Simulation summary

* C₂H₇ClN₄O₄S (P1̄): r2SCAN+rVV10 bulk modulus 18 GPa
* HgZn₃S₄ (P4̄3m): DFT-r2SCAN lowest optical phonon at the zone centre (negative if imaginary) 48.47 cm⁻¹, mean lattice thermal conductivity at 300 K 4.248 W/(m K)
* Sc5As4Te (Immm): r2SCAN+rVV10 density 5.10 g/cm³, energy above competing phases 30 meV/atom, cohesive energy 5.15 eV/atom, states at Fermi level 0.21 per eV per atom
* RhZrTe₄ (C2/m): r2SCAN+rVV10 density 6.95 g/cm³, energy above competing phases 37 meV/atom, cohesive energy 4.37 eV/atom, states at Fermi level 0.32 per eV per atom
* CaV₄O₁₀ (Pmm2): r2SCAN+U and HSE06 largest longitudinal e 0.12 C/m², largest longitudinal d 3.0 pC/N, largest shear d 7.7 pC/N, size of hydrostatic d 2.5 pC/N, largest longitudinal g 53.7 mV m/N, largest thickness coupling k2 0.6 %
* SrRuRhGe₂ (I4̄m2): DFT-r2SCAN plasma frequency 3.72 eV, rms Fermi velocity 4.96 ×10⁵ m/s, resistivity times mean free path 18.1 ×10⁻¹⁶ Ω m², lowest plasma frequency 3.19 eV, highest plasma frequency 4.60 eV, resistivity times mean free path along best axis 12.6 ×10⁻¹⁶ Ω m²
* MgCd₂ZnTe₄ (I4̄), (001) surface, terminated by half a plane of CdZn, with 2 Te beneath, from the bulk band edges: DFT-HSE06 surface electron affinity 3.9 eV
* ZrPtGe (001)/SrMg₂As₂ (0001) stack: r2SCAN+rVV10 with HSE06 band edges (remark: this method failed a lab check: a barrier's change between two metals on one substrate) electron barrier 0.36 eV, hole barrier 1.50 eV
* Hf₆CoBi₂ (P6̄2m): DFT-r2SCAN permittivity at 633 nm (ε1) 1.6, permittivity at 633 nm (ε2) 20
* Ru₂CoNi₂Al₅ (P4/mmm), (110) surface, 8.3 Å thick: DFT-r2SCAN net moment 0.0 μB/atom
* CaGa2SiO6 (Cc): DFT-PBEsol mean electron mass 0.36 m_e
* Bi2Se2S (Pnma): a fit to the RPA's screening (on r2SCAN's bands) inverse range of the screening 1.20 Å⁻¹
* TlAg₂AuBr₈ (P1̄): r2SCAN+rVV10 nearest neighbours (Au–Br) 2.46 Å, nearest neighbours (Ag–Br) 2.61 Å, nearest neighbours (Tl–Br) 2.69 Å
* Na5PbO5 (C2/m): DFT-r2SCAN resistivity times mean free path along worst axis 159 ×10⁻¹⁶ Ω m², spin polarisation of current -100 %
* β-Mn₂V₂O₇, (010) surface, Mn-terminated, with 2 O beneath: r2SCAN+U surface energy 0.7 J/m2
* MgAg₃Zn (C2/c): DFT-r2SCAN width of hyperbolic range 0.00 eV, mean interband ε2 from 800 to 2500 nm 26
* MgIn₂S₄ (I4̄2m), 300 K: r2SCAN+rVV10 cubic forces at classical thermal displacements percent of harmonic 20, four phonon percent of heat carrying phonons scattering 10, tunnelling percent of conductivity 1
* Fr2RbScI6 (Fm-3m): r2SCAN+rVV10 shifted to the HSE06 gap refractive index at long wavelengths 1.87, electronic permittivity 3.48, refractive index at 589 nm 1.93, Abbe number 17, onset of direct absorption at 1 per μm 3.85 eV, theoretical onset above band gap 0.25 eV
* RbYO₂ (R3̄m), 300 K: DFT-r2SCAN lattice thermal conductivity 7.7 W/(m K), isotopically pure lattice thermal conductivity 7.8 W/(m K), lattice thermal conductivity in 100 nm grains 5.9 W/(m K), lattice thermal diffusivity 3.7 mm²/s, isochoric heat capacity 2.11 MJ/(m³ K), heat capacity weighted anharmonic linewidth percent of frequency 1.7
* PuS (R-3m): DFT-r2SCAN field gradient Vzz (S) -0.08 ×10²¹ V/m², field gradient's asymmetry (S) 0.00, quadrupole coupling size (S) 0.130 MHz, highest NQR line (S) 0.065 MHz
* Th₄UO₁₀ (R3̄m): DFT-HSE06 theoretical band gap 2.7 eV
* Cd2Zn5STe6 (R3m): DFT-HSE06 theoretical band gap 1.1 eV
* AgIn₃Sn₂ (Cmmm): DFT-r2SCAN colour CIELAB (L*) 95, colour CIELAB (a*) 0.00, colour CIELAB (b*) 0.00, colour CIELAB (C*) 0.00
* Cs3KTl2H6 (P-3m1): r2SCAN+rVV10 field gradient Vzz (H) 0.38 ×10²¹ V/m², field gradient's asymmetry (H) 0.07, quadrupole coupling size (H) 0.026 MHz, highest NQR line (H) 0.020 MHz
* Cr₅B₂P (I4/mcm), Vac_Cr (q = 0) center, 16l Wyckoff site, x = 0.17, y = 0.67, z = 0.14, chromium-rich: DFT-r2SCAN unrelaxed formation energy 1.73 eV, change of net moment -3 μB
* Ag₂PdPt₃S₈ (P2/m): r2SCAN shifted to the HSE06 gap theoretical onset above band gap 0.37 eV, onset of direct absorption at 10 per μm 1.47 eV, direct absorption at 589 nm 39 per μm, efficiency of an ideal solar cell 0.5 μm thick by direct absorption 18.8 %
* Al₂SiSe (I4̄2d): DFT-r2SCAN largest longitudinal e 0.23 C/m², largest longitudinal d 2.5 pC/N, largest shear d 4.7 pC/N, size of hydrostatic d 0.0 pC/N, largest longitudinal g 24.1 mV m/N, largest thickness coupling k2 0.4 %
* MgAg₃Au₄ (I4/mmm): DFT-r2SCAN colour CIELAB (L*) 90, colour CIELAB (a*) 4, colour CIELAB (b*) 12, colour CIELAB (C*) 13
* Sr₂ZnGe₃ (P6₃/mmc): DFT-r2SCAN field gradient Vzz (Sr) 0.95 ×10²¹ V/m², field gradient's asymmetry (Sr) 0.00, quadrupole coupling size (Sr) 7.00 MHz, highest NQR line (Sr) 1.17 MHz, field gradient Vzz (Zn) 11.5 ×10²¹ V/m², field gradient's asymmetry (Zn) 0.00
* NbRu₂ (Fd3̄m): DFT-r2SCAN volume 15 Å³/atom
* Ni₃Co₃S₈ (R3̄m): DFT-r2SCAN plasma frequency 2.99 eV, rms Fermi velocity 3.25 ×10⁵ m/s, resistivity times mean free path 18.9 ×10⁻¹⁶ Ω m², lowest plasma frequency 2.97 eV, highest plasma frequency 3.03 eV, resistivity times mean free path along best axis 18.5 ×10⁻¹⁶ Ω m²
* Cu2HgSnSeS3 (Cm): HSE06+SOC undoped conductivity over relaxation time (best conducting, 600 K) 0.012 ×10¹⁸ per Ω m s, undoped conductivity over relaxation time (best conducting, 900 K) 0.16 ×10¹⁸ per Ω m s, undoped conductivity over relaxation time (second, 600 K) 0.011 ×10¹⁸ per Ω m s, undoped conductivity over relaxation time (second, 900 K) 0.15 ×10¹⁸ per Ω m s, undoped conductivity over relaxation time (third, 600 K) 0.010 ×10¹⁸ per Ω m s, undoped conductivity over relaxation time (third, 900 K) 0.14 ×10¹⁸ per Ω m s